DFT-PBEsol predicts that cubic Laves phase SrRh2 has a cell volume V (24 atoms) of 442.9 Å³.
DFT-r2SCAN predicts that Ag4Au5Ga2 (space group Pbam) has a cell volume V (22 atoms) of 377.7 Å³.
DFT-r2SCAN predicts that BaIrSn3 (space group I4mm) has a cell volume V of 266.4 Å³ and a number of atoms in the cell of 10.
PET-MAD-S 1.6 (machine-learned potential) gives BaZnGa (space group Pnma) a cell volume V (Z = 4) of 305.6 Å³.
DFT-HSE06 gives Nb2Ru5Ir (space group Amm2) a cell volume V (Z = 2) of 229.2 Å³ and a volume per atom of 14.33 Å³.
DFT-r2SCAN predicts that antiperovskite Ce3AlN has a cell volume V (5 atoms) of 118.5 Å³ and a volume per atom of 23.70 Å³.
DFT (LDA) predicts that InAlGa2Sb4 (space group Amm2) has a cell volume V of 466.1 Å³, a number of formula units Z of 2 and a volume per atom of 29.13 Å³.
DFT-r2SCAN gives Na2MgHgF6 (space group R3) a cell volume V (hexagonal axes, 60 atoms) of 804.7 Å³.
DFT-PBEsol predicts that ZnO (space group F-43m) has a cell volume V of 94.73 Å³ and a number of atoms in the cell of 8.
PBE+D3(BJ) predicts that Pt3S4Se2 (space group P-3m1) has a cell volume V (9 atoms) of 162.3 Å³.
DFT-r2SCAN gives Fe2Al3 (space group I4/mmm) a cell volume V of 124.2 Å³ and a number of formula units Z of 2.
DFT-HSE06 predicts that Na2CuTaSe4 (space group P-42m) has a cell volume V of 295.8 Å³ and a number of formula units Z of 1.
DFT-r2SCAN predicts that CsAgBr3 (space group Cmc21) has a cell volume V of 1330 Å³ and a number of atoms in the cell of 40.
MACE-MPA-0 (machine-learned potential) gives TaHf2Cr4Mo (space group Pmmm) a cell volume V (8 atoms) of 123.7 Å³.
vdW-DF-cx gives dithorium trisulfide (space group Pnma) a cell volume V (20 atoms) of 453.4 Å³ and a volume per atom of 22.67 Å³.
DFT-r2SCAN predicts that Mg2Hf2Zr (space group I4/mmm) has a cell volume V of 223.2 Å³ and a number of atoms in the cell of 10.
DFT-HSE06 gives silver metaantimonate (space group R-3c) a cell volume V (hexagonal axes) of 354.9 Å³ and a number of atoms in the cell of 30.
r²SCAN0 gives Lu6Sc5SiO17N (space group Cm) a cell volume V of 745.8 Å³, a number of formula units Z of 2 and a volume per atom of 12.43 Å³.
DFT-r2SCAN predicts that Al2SbAs (space group P-4m2) has a cell volume V of 104.3 Å³ and a number of formula units Z of 1.
PET-OMat-S (machine-learned potential) predicts that Fe2Mn2Ni (space group I4mm) (remark: not the ground state) has a cell volume V (10 atoms) of 114.8 Å³.
rVV10 gives TBCCO-2212 (space group I4/mmm) a cell volume V (Z = 2) of 456.3 Å³.
rev-vdW-DF2 gives rock-salt LaSe (space group Fm-3m) a cell volume V of 223.7 Å³ and a number of atoms in the cell of 8.
r²SCAN+U gives Ni2Al2O5 (space group Pmma) a cell volume V of 676.8 Å³ and a number of formula units Z of 8.
r²SCAN+D4 gives Cd3(TeO3)2Cl2 (space group C2/m) a cell volume V (26 atoms) of 483.6 Å³ and a volume per atom of 18.60 Å³.
HISS gives Al5As4Sb (space group R3m) a cell volume V (hexagonal axes) of 715.7 Å³ and a number of formula units Z of 3.
PET-OMAD-S+D3(BJ) (machine-learned potential) predicts that 3R-moly disulfide has a cell volume V (hexagonal axes, Z = 3) of 145.5 Å³ and a volume per atom of 16.17 Å³.
DFT-PBEsol gives LiNa2CuO2 (space group I4/mmm) a cell volume V (Z = 2) of 166.5 Å³.
SevenNet-0 (machine-learned potential) predicts that Hg2SeTe (space group Pmn21) has a cell volume V of 271.0 Å³ and a number of formula units Z of 2.
HSE12s gives NbW6 (space group R-3m) a cell volume V (hexagonal axes) of 335.9 Å³, a number of atoms in the cell of 21 and a volume per atom of 16.00 Å³.
DFT-r2SCAN gives YTi2Pt9 (space group P4/mmm) a cell volume V of 189.1 Å³ and a number of formula units Z of 1.
DFT-r2SCAN predicts that PtNiSi (space group F-43m) has a cell volume V of 172.4 Å³ and a number of atoms in the cell of 12.
DFT-PBE predicts that B2 TiPt (space group Pm-3m) has a cell volume V of 32.13 Å³ and a number of atoms in the cell of 2.